Simulation summary

When Ta3HfAg3CaO12 (R3c) is calculated with r2SCAN, the total magnetic moment per formula unit is 0.00 μB.

We ran r2SCAN on SnAl48Ge11O96 (C2/m) and found that its magnetic moment per formula unit is 0.00 μB.

We ran r2SCAN+rVV10 on Cs2GeO2Se (Pbcm) and found that its magnetic moment is 0.00 μB/formula unit.

We ran r2SCAN on ZnV64Si31C32 (P-6m2) and found that its total spin moment is 0.00 μB/formula unit.

When In2Ti3Hf3 (Pmmm) is calculated with r2SCAN, the total magnetic moment per formula unit is 0.73 μB.

When AgNa3S2 (Ibam) is calculated with r2SCAN+rVV10, the magnetic moment is 0.00 μB per formula unit.

When ZrMgLa2O6 (P2_1/c) is calculated with HSE06, the net moment is 0.00 μB per formula unit.

When Cu3Y5 (P-1) is calculated with r2SCAN, the magnetic moment per formula unit is 0.46 μB.

We ran r2SCAN+rVV10 on Hg4CdTeSe4 (R3m) and found that its magnetic moment is 0.00 μB per formula unit.

We ran r2SCAN on CeRhIn (P-62m) and found that its net magnetic moment is 0.92 μB/formula unit.

We ran TM on Ru4Mn2SbAs (P4/mmm) (remark: another spin order may be lower) and found that its total spin moment is 8.01 μB/formula unit.

We ran rMS-RPBEl on manganese carbodiimide (P6_3/mmc) (remark: not the ground state) and found that its total spin moment per formula unit is 5.0 μB.

We ran HSEsol on Zn3LiRbS4 (R3m) and found that its net magnetic moment is 0.00 μB/formula unit.

We ran r2SCAN+U+rVV10 on alpha-nickel(II) orthosilicate and found that its net magnetic moment is 0.00 μB per formula unit.

When HfNa2Se3 (Fddd) is calculated with r2SCAN+rVV10, the total magnetic moment per formula unit is 0.00 μB.

When high-temperature clinoenstatite (magnesium metasilicate) is calculated with r2SCAN, the total magnetic moment is 0.00 μB/formula unit.

When Mg3Se2S (Cc) is calculated with HSEsol, the magnetic moment per formula unit is 0.00 μB.

We ran r2SCAN on ZrTaS (P4/nmm) and found that its magnetic moment is 0.00 μB per formula unit.

When rhombohedral BaCeO3 (R-3c) is calculated with r2SCAN, the net magnetic moment is 0.00 μB/formula unit.

When HgBeSe2 (I-42d) is calculated with r2SCAN, the total spin moment is 0.00 μB/formula unit.

When GaSrGe (P6_3/mmc) is calculated with r2SCAN+rVV10, the total spin moment is 0.00 μB/formula unit.

When BaRa2TeO6 (Fm-3m) is calculated with r2SCAN, the net moment per formula unit is 0.00 μB.

We ran r2SCAN on NiKP2O7 (P2_1/c) (remark: the magnetic order is undecided) and found that its total magnetic moment per formula unit is 0.00 μB.

When Cs2CrO3 (C2/c) is calculated with r2SCAN+U (remark: the magnetic order is undecided), the total magnetic moment is 2.00 μB/formula unit.

When Li5Cs2SbTe2 (I4/mmm) is calculated with HSE06+D3, the magnetic moment per formula unit is 0.00 μB.

We ran r2SCAN on Ce2MnN3 (Immm) and found that its magnetic moment is 0.00 μB per formula unit.

When CdIrLu4 (F-43m) is calculated with r2SCAN, the net moment is 0.00 μB per formula unit.

We ran r2SCAN+rVV10 on NbSiSe3 (R-3) and found that its net moment per formula unit is 0.00 μB.

When Y4GeN3 (P6_3/mmc) is calculated with r2SCAN, the net magnetic moment is 0.00 μB/formula unit.

When Pb3Ni2Mg12 (I4/mmm) is calculated with r2SCAN, the magnetic moment per formula unit is 0.00 μB.

When WNiN2 (P6_3/mmc) is calculated with r2SCAN, the net moment is 0.00 μB per formula unit.

We ran HSE06 on Zn15Mg3Ge2F40 (Pm) and found that its net magnetic moment per formula unit is 0.00 μB.